Calculated properties

Cs3PaS8 in No. 121 was studied in r2SCAN+rVV10, where its 5p-projected electron count per Cs site in the occupied bands equals 6.0, its cesium 5p band centre (filled states only, valence band top at zero) equals -8.00 eV, its 6d-projected electron count per Pa site in the occupied bands equals 2.8, its 5f-projected electron count per Pa site in the occupied bands equals 1.7, its protactinium 5f band centre (filled states only, valence band top at zero) equals -1.51 eV and its 3p-projected electron count per S site in the occupied bands equals 4.4.

Within DFT-r2SCAN, ScAu4Zn6 in No. 187 is found to have a ρλ product along the least favorable axis of 14.2 ×10⁻¹⁶ Ω m².

Within r2SCAN+rVV10, non-crystalline Ge23Sn14Te32Se31 (remark: a learned potential made the glass) is found to have a harmonic specific heat at 500 K of 0.249 kJ/(kg K) and a harmonic specific heat at 600 K of 0.250 kJ/(kg K).

ordered AgIn0.5Ga0.5Te2 in No. 82 (pressure: 2 GPa) was studied in DFT-HSE06, where its average volume per atom equals 31 Å^3/atom.

Within r2SCAN shifted to the HSE06 gap, Ca2VN3 in No. 36 is found to have a refractive index extrapolated to infinite wavelength of 2.39, an optical permittivity ε_opt of 5.71, a n(589 nm) of 2.55, a birefringence in the long-wavelength limit of 0.113, a birefringence at 589 nm of 0.126 and a Vd of 11.

CaZnV2O6 in No. 2 was studied in r2SCAN+U, where its absolute value of the nuclear quadrupole coupling constant of zinc equals 11.3 MHz and its Zn NQR frequency ν_NQR (highest line) equals 3.06 MHz.

Within DFT-r2SCAN, Mn4Fe5 in No. 139 is found to have a ρ_calc of 7.24 g/cc, an energy relative to competing phases of 32 meV per atom, a cohesion energy of 3.99 eV/atom and an electronic DOS g(EF) of 0.70 per eV per atom.

Within r2SCAN+U, Na4Fe5Ge4Si3O24 in P1 is found to have a theoretical minimum direct band gap of 0.75 eV.